We ran r2SCAN on Ca2LaO3 (space group P-3m1) (remark: without LO-TO splitting) and found that its top optical phonon is 484 cm-1.
When a pair made of a lanthanum substitutional on hafnium and a tantalum substitutional on hafnium in hafnium oxide (space group #29) is calculated with PBE0 (remark: some electrons of La_Hf–Ta_Hf(-5) may be the host's own; La_Hf–Ta_Hf(-5) may not be converged; some electrons of La_Hf–Ta_Hf(-6) may be the host's own; La_Hf–Ta_Hf(-6) may not be converged), the transition level above valence band (-5/-6) is 6.20 eV.
When VTi4N4 (space group #87) is calculated with r2SCAN, the bulk modulus is 226 GPa.
When In5AgS8 (space group #216) is calculated with r2SCAN, the elastic constant (C11) is 87.4 GPa, the elastic constant (C12) is 65.2 GPa and the elastic constant (C44) is 35.4 GPa.
When AgIr3Ca2Ge4 (space group #115) is calculated with r2SCAN, the colour CIELAB (L*) is 80, the colour CIELAB (a*) is 5, the colour CIELAB (b*) is 10 and the colour CIELAB (C*) is 11.
When CuCoZr2 (space group #11) is calculated with r2SCAN, the energy of formation is -0.20 eV/atom.
When R-3 SbI3(01-12) on Pnma YCuS2(101) is calculated with r²SCAN+rVV10, the work of separation is 0.496 J/m², the shortest distance across is 2.50 Å and the interface dipole is -0.509 eV.
When Na3HPo (space group Pm-3m) is calculated with r²SCAN shifted to the HSE06 gap+SOC, the refractive index at long wavelengths is 2.28, the electronic permittivity is 5.20, the refractive index at 589 nm is 2.58, the onset of direct absorption at 1 per μm is 2.32 eV, the computed onset above band gap is 0.02 eV and the onset of direct absorption at 10 per μm is 2.92 eV.
We ran r2SCAN on Ni12Lu2P7 (space group #174) and found that its electrons per atom (filled shells, Lu 5d) is 2.6, its electrons per atom (filled shells, Lu 4f) is 14, its band centre from the Fermi level (filled shells, Lu 4f) is -4.89 eV, its electrons per atom (filled shells, Ni 3d) is 8.8, its band centre from the Fermi level (filled shells, Ni 3d) is -2.53 eV and its electrons per atom (filled shells, P 3p) is 3.8.
We ran r2SCAN on Γ phase (Zn9Fe4) and found that its net moment is 0.80 μB/atom.
When GaNiZr4 (space group #124) (under 6 GPa pressure) is calculated with LAK, the volume is 19.4 Å³/atom.
When ZrAg2Sr2S5 (space group #12) is calculated with r2SCAN, the bulk over shear modulus is 2.19, the longitudinal sound speed is 4.78 km/s, the transverse sound speed is 2.54 km/s, the mean sound speed is 2.84 km/s, the Debye temperature is 300 K and the minimum lattice thermal conductivity is 0.69 W/(m K).
When Ga8Pd2Co3 (space group #65) is calculated with r2SCAN, the electrons per atom (filled shells, Ga 4p) is 2.1 and the band centre from the Fermi level (filled shells, Ga 4p) is -3.94 eV.
We ran r2SCAN on In3Cu3O8 (space group #14) (calculated at 600 K) and found that its lattice thermal conductivity is 3.9 W/(m K), its isotopically pure lattice thermal conductivity is 3.9 W/(m K), its lattice thermal conductivity in 100 nm grains is 2.9 W/(m K), its lattice thermal diffusivity is 1.2 mm²/s, its isochoric heat capacity is 3.20 MJ/(m³ K) and its heat capacity weighted anharmonic linewidth percent of frequency is 4.4.
When SnNiTeO6 (space group #163) (calculated at 600 K) is calculated with r²SCAN+U, the median free path (heat carriers) is 54 nm, the median speed (heat carriers) is 3.7 km/s and the median lifetime (heat carriers) is 11 ps.
We ran r2SCAN on Mg7B10O2 (space group R-3m) and found that its energy of formation is -0.75 eV/atom.